Sr4CdSi7 (P3m1); r²SCAN; cell volume V (12 atoms) 290.0 Å³
Ta2Pd (I4/mmm); PET-OMat-S (machine-learned potential); cell volume V 102.5 Å³; number of formula units Z 2
Ru1 Sc1 Sn2 (Immm); r²SCAN; cell volume V 958.6 Å³; number of atoms in the cell 48
F5 Fe1 Ga1 (C2/m); GGA-PBE; cell volume V (Z = 2) 186.1 Å³; volume per atom 13.29 Å³
Ba6 Bi3 O2 (I4/mmm); MACE-MPA-0 (machine-learned potential); cell volume V (Z = 2) 854.9 Å³
Ag1 Au2 Pt1 (P4/mmm); r²SCAN; cell volume V 67.12 Å³; number of formula units Z 1
Ca1 S6 Sn1 Zr2 (P4/mmm); GGA-PBE; cell volume V (Z = 1) 247.5 Å³
In4 Pt3 (Cmmm); r²SCAN; cell volume V (14 atoms) 272.1 Å³
Si1 Ta8 (I4/mmm); mBEEF; cell volume V 303.4 Å³; number of atoms in the cell 18; volume per atom 16.86 Å³
WZrS2Se2 (P3m1); GFN1-xTB (tight binding) (remark: doubtful: it relaxed to a cell whose proportions differ from the given one's by over 8%); cell volume V 120.0 Å³; number of formula units Z 1; volume per atom 20.00 Å³
La2PdAl6 (P-3m1); GGA-PBEsol; cell volume V 181.7 Å³; number of formula units Z 1
Li2PbGeSe4 (I-4); RPBE; cell volume V (16 atoms) 488.8 Å³
Ba2 Cu1 Pt4 Sb3 (C2); r²SCAN; cell volume V (Z = 2) 463.8 Å³; volume per atom 23.19 Å³
La3 O7 Ti2 (I4/mmm); r²SCAN; cell volume V 316.1 Å³; number of formula units Z 2; volume per atom 13.17 Å³
Co1 Na2 O4 Sn1 (C2/m); GGA-PBEsol; cell volume V (16 atoms) 183.4 Å³
Ni5Pd (R32); HSE; cell volume V (hexagonal axes) 221.8 Å³; number of formula units Z 3; volume per atom 12.32 Å³
dhcp Au; PET-OMat-S (machine-learned potential); cell volume V 71.84 Å³; number of atoms in the cell 4; volume per atom 17.96 Å³
Al2 Zr1 (P6/mmm); PET-OMAD-S (machine-learned potential); cell volume V (3 atoms) 53.19 Å³
sulvanite-type Cu3TaSe4 (P-43m); r²SCAN; cell volume V 182.2 Å³; number of atoms in the cell 8
Sc1 Si1 Ti1 (P4/nmm); GGA-PBEsol; cell volume V 105.7 Å³; number of atoms in the cell 6; volume per atom 17.61 Å³
C1 Mo2 N2 Ta1 (P$\bar{6}$m2); GGA-PBEsol; cell volume V (6 atoms) 61.30 Å³
defect chalcopyrite CdGa$_{2}$S$_{4}$ (I$\bar{4}$); r²SCAN; cell volume V 319.4 Å³; number of formula units Z 2; volume per atom 22.82 Å³
Ni1 Pt1 Si2 (Pmc2$_{1}$); PET-OMat-S (machine-learned potential); cell volume V 109.6 Å³; number of formula units Z 2
Ba1 Ca5 O6 (C2/m); r²SCAN; cell volume V (24 atoms) 363.3 Å³